DFT results

Within r2SCAN+rVV10 shifted to the HSE06 gap, C12H12NO2P (space group #4) is found to have a refractive index at long wavelengths of 1.75, an electronic permittivity of 3.06, a refractive index at 589 nm of 1.79, a birefringence at long wavelengths of 0.141, a birefringence at 589 nm of 0.158 and a Abbe number of 27.

Within r2SCAN+rVV10 shifted to the HSE06 gap, PS4Sb (space group #20) is found to have a refractive index at long wavelengths of 2.64, an electronic permittivity of 6.98, a refractive index at 589 nm of 2.89, a birefringence at long wavelengths of 0.207, a birefringence at 589 nm of 0.259 and a Abbe number of 7.7.

Within r2SCAN shifted to the HSE06 gap, FeN2Sr (space group #2) is found to have a refractive index at long wavelengths of 3.48, an electronic permittivity of 12.1, a refractive index at 589 nm of 3.01, a birefringence at long wavelengths of 0.925, a birefringence at 589 nm of 1.064 and an onset of direct absorption at 1 per μm of 1.10 eV.

Within r2SCAN shifted to the HSE06 gap, H8LaLiZn2 (space group #147) is found to have a refractive index at long wavelengths of 2.14, an electronic permittivity of 4.56, a refractive index at 589 nm of 2.25, a birefringence at long wavelengths of 0.052, a birefringence at 589 nm of 0.083 and a Abbe number of 13.